Calculated properties

Within r²SCAN, ZrCu2 [Cmcm] is found to have an unsigned quadrupole coupling constant (QCC) of Cu of 19.8 MHz and a highest Cu NQR frequency of 9.91 MHz.

orthorhombic YAgO [Cmce, no. 64] was studied in r²SCAN, where its unsigned quadrupole coupling constant (QCC) of O equals 0.632 MHz and its highest O NQR frequency equals 0.190 MHz.

orthorhombic BaGdAuTe3 [Cmcm, no. 63] was studied in r2SCAN+rVV10, where its unsigned quadrupole coupling constant (QCC) of Gd equals 130 MHz and its highest Gd NQR frequency equals 73.7 MHz.

tetragonal Ba2Sr2In2N [I4_1/amd, no. 141] was studied in r²SCAN, where its unsigned quadrupole coupling constant (QCC) of Sr equals 125 MHz, its highest Sr NQR frequency equals 20.8 MHz, its electric field gradient Vzz at In equals -7.46 ×10²¹ V/m², its quadrupole asymmetry parameter for indium equals 0.35, its unsigned quadrupole coupling constant (QCC) of In equals 139 MHz and its highest In NQR frequency equals 23.0 MHz.

monoclinic Bi2MgMnS4Cl2 [C2/m, no. 12] was studied in r²SCAN, where its unsigned quadrupole coupling constant (QCC) of Mg equals 3.31 MHz, its highest Mg NQR frequency equals 0.878 MHz, its electric field gradient Vzz at Mn equals -3.01 ×10²¹ V/m², its quadrupole asymmetry parameter for manganese equals 0.31, its unsigned quadrupole coupling constant (QCC) of Mn equals 24.0 MHz and its highest Mn NQR frequency equals 7.07 MHz.

tetragonal KAu4In2 [I4/mcm, no. 140] was studied in r²SCAN, where its unsigned quadrupole coupling constant (QCC) of In equals 233 MHz and its highest In NQR frequency equals 37.5 MHz.

Within r2SCAN+rVV10, orthorhombic K2LiTiAs2 [Ibam, no. 72] is found to have an unsigned quadrupole coupling constant (QCC) of Li of 0.100 MHz, a highest Li NQR frequency of 0.058 MHz, an electric field gradient Vzz at Ti of -3.82 ×10²¹ V/m², a quadrupole asymmetry parameter for titanium of 0.69, an unsigned quadrupole coupling constant (QCC) of Ti of 22.8 MHz and a highest Ti NQR frequency of 4.64 MHz.

Within r²SCAN, rhombohedral KRuF6 [R-3m, no. 166] is found to have an unsigned quadrupole coupling constant (QCC) of Ru of 7.30 MHz, a highest Ru NQR frequency of 2.19 MHz, an electric field gradient Vzz at F of 13.7 ×10²¹ V/m² and a quadrupole asymmetry parameter for fluorine of 0.10.